Crystal & Symmetry & System & Theory & Result \\
\hline
Mg₂In₃GaO₈ (magnesium indium gallium oxide) & R3̄m, rhombohedral & (112̄0) in-plane biaxial strain of -1.2% & MACE-MPA-0 (machine-learned potential) & atomic volume 12.4 Å³/atom \\
AgGaOS & P2₁/c, monoclinic & - & r2SCAN & Bader volume averaged over Ag sites 19.4 Å^3; Bader volume averaged over Ga sites 10.6 Å^3; Bader volume averaged over O sites 16.6 Å^3; Bader volume averaged over S sites 26.7 Å^3 \\
C2H2Cl2N2PbS2 & P212121 & - & r2SCAN+rVV10 & formation energy -0.32 eV atom⁻¹ \\
Sr₂InBiN (strontium indium bismuth nitride) & P4/mmm, tetragonal & - & r2SCAN+rVV10 & atomic volume 25.8 Å³/atom \\